First-principles data

compound	symmetry	functional	result
YCd3	Fm-3m, #225	PBEsol	unit-cell volume (16 atoms) 350.1 Å³
elpasolite K2NaScF6	-	r²SCAN	volume of the unit cell (40 atoms) 598.4 Å³; volume per atom 14.96 Å³
NaCaClBr2	Cmcm	optB86b-vdW	unit cell volume 545.0 Å³; number of formula units Z 4
Pd2Ge	P4/nmm	r2SCAN+SOC	unit cell volume 92.84 Å³; number of atoms in the cell 6
MgHg2Zn3Se6	P3m1, #156	PBEsol	conventional cell volume 300.7 Å³; number of atoms in the cell 12
Re2S3Se	P3m1, #156	PBE+D3(BJ)	volume of the unit cell 104.4 Å³; number of atoms in the cell 6
SnSiGe2	P-4m2	PET-OMat-S (machine-learned potential)	unit cell volume (4 atoms) 102.8 Å³
V5Fe	Cmmm, #65	r²SCAN	cell volume V (12 atoms) 150.1 Å³; volume per atom 12.51 Å³
PdNiAs	P-62m, #189	PET-OMat-S (machine-learned potential)	unit cell volume 127.1 Å³; number of formula units Z 3; volume per atom 14.12 Å³
Zr5BSn3	P63/mcm, #193	r²SCAN	volume of the conventional unit cell (Z = 2) 369.3 Å³
InGa3Al2N6	Cm, #8	PBE	cell volume 288.7 Å³; number of formula units Z 2
InAlN2	P3m1	PBE	unit-cell volume 159.0 Å³; number of formula units Z 3
Li2SrSe2	P-3m1, #164	mBEEF	unit cell volume (5 atoms) 115.6 Å³
BaLaFeAsO6	Cm, #8	SevenNet-0 (machine-learned potential)	unit cell volume 257.8 Å³; number of atoms in the cell 20; volume per atom 12.89 Å³
Cs2BrClF12	R-3, #148	LDA	unit cell volume (hexagonal axes) 699.6 Å³; number of formula units Z 3
Mg5Mn2O8	Immm, #71	r2SCAN+U	cell volume 302.1 Å³; number of formula units Z 2
rocksalt rubidium bromide	Fm-3m, #225	LAK	unit cell volume (Z = 4) 325.3 Å³
V3Ti2Se7Te3	P3m1, #156	rev-vdW-DF2	cell volume 331.0 Å³; number of formula units Z 1
YCo6Ge6	P6/mmm, #191	PET-OMat-S (machine-learned potential)	unit cell volume 176.7 Å³; number of formula units Z 1
V3SiN	Cmcm, #63	r²SCAN	volume of the conventional unit cell (Z = 4) 224.8 Å³
Na4Au2CS	Amm2	PW91	unit cell volume (16 atoms) 325.3 Å³; volume per atom 20.33 Å³
Lu5Sb3S	P63/mcm, #193	PET-OMAD-S (machine-learned potential)	unit cell volume 413.2 Å³; number of formula units Z 2
RhPb	P63/mmc, #194	r²SCAN	unit cell volume 82.43 Å³; number of formula units Z 2; volume per atom 20.61 Å³
Hf4TeSe6S	P3m1, #156	PBE+D3(BJ)	unit-cell volume 296.5 Å³; number of formula units Z 1